According to r²SCAN+rVV10 shifted to the HSE06 gap, Ba7Sb4O in No. 12 has a refractive index at 589 nm in a direction 22° from the a axis of 3.14, a n_b(589 nm) of 3.20 and a principal refractive index at 589 nm (axis inclined 60° to c) of 3.38.

At the PBE+D3 level, rock-salt BaTe in No. 225 shows an E_form of -1.81 eV atom⁻¹. As measured, it has a formation enthalpy of -64.4 kcal/mol (298 K).

At the r²SCAN+rVV10 level, C13H9NO5 in No. 2 shows a hull distance of 271 meV/atom, an E_coh of 5.31 eV atom⁻¹ and a volumetric mass density of 1.59 g cm⁻³.

According to r²SCAN+D3(BJ), Ti4S5Te3 in No. 156 (-1.2% strain applied along the [11-20] axis) has a density of states within about 0.4 eV of the Fermi energy of 0.454 states/eV per atom, an energy relative to the unstrained structure of 0.913 meV/atom and a stress along the uniaxial loading direction (positive for tension) of -1.132 GPa.

At the r²SCAN + SOC level, Cs3SbTe4 in I-43m shows a r2SCAN gap with SOC of 0.92 eV.

At the r²SCAN+rVV10 level, MoV2Se4Te2 in No. 187 shows a calculated band gap E_g of 0.00 eV.

At the DFT (r2SCAN) level, the Cr-Pt-Al compound CrPt6Al in No. 123 shows a size of the spin moment per chromium atom with spin-orbit interaction included of 3.15 μ_B and a total m_s (with SOC) of 2.91 μB per formula unit.

According to r²SCAN+U, Ba2NiMnClF7 in P21/m has an absolute value of eQV_zz/h at the manganese nucleus of 30.9 MHz, a frequency of the uppermost Mn NQR line of 9.25 MHz, an electric field gradient V_zz at Cl of 8.73 ×10²¹ V/m², a η_Q(Cl) of 0.19, an absolute value of eQV_zz/h at the chlorine nucleus of 17.2 MHz and a frequency of the uppermost Cl NQR line of 8.67 MHz.

At the r²SCAN+rVV10 with HSE06 band edges level, CdPSe3/Bi2Te2Se bilayer (remark: this method failed a lab check: barrier for holes) shows a valence-band offset (Bi2Te2Se minus CdPSe3) of 0.598 eV.

According to DFT (PBEsol), the Mo-Pt compound MoPt8 in No. 139 has a lowest q = 0 optical phonon frequency ν_opt (minus sign if imaginary) of 86.39 cm-1.

At the DFT (r2SCAN) level, Nd3GaO6 (neodymium gallium oxide) in No. 36 shows a Raman shift Δν̃ of the most intense peak of 533 cm-1, a % of total integrated Raman intensity in the dominant peak of 11, a Raman scattering efficiency S of the strongest mode of 43 ×10⁻⁹ per cm per sr, a Raman efficiency summed over all modes of 380 ×10⁻⁹ per cm per sr and an average electronic contribution to the dielectric constant of 4.00.

At the DFT (r2SCAN) level, the Ru-Co compound Ru3Co2 in No. 139 (-1.2% strain applied along the [001] axis) (remark: doubtful: it relaxed to a cell whose proportions differ from the given one's by over 8%) shows a net magnetic moment μ of 1.05 μB per atom.

According to DFT (r2SCAN), SrCrIrO6 in P312 has a Curie-Weiss temperature θ_CW of -491 K.

At the PET-MAD-S 1.6 (machine-learned potential) level, Sc2ZnGeN4 in No. 82 (remark: without LO-TO splitting) shows an ω_max(Γ) of 696 cm-1.

At the r²SCAN with HSE06 band edges level, a Cl_O center in Ca2PdO4 (calcium palladium oxide) in No. 55 (Wyckoff position 4g (0.21, 0.05, 0), in equilibrium with the host's decomposition products) shows a defect formation energy ΔH_D,q (q = +1, E_F = E_V) of 0.64 eV, a defect formation energy ΔH_D,q (q = 0, E_F = E_V) of 2.12 eV and a defect formation energy ΔH_D,q (q = -1, E_F = E_V) of 4.54 eV.

At the r²SCAN+rVV10 level, Ba2SiTe2Se2(10-1) in No. 11 (outermost layer Ba, subsurface Te) shows an E_surf of 0.32 J/m2.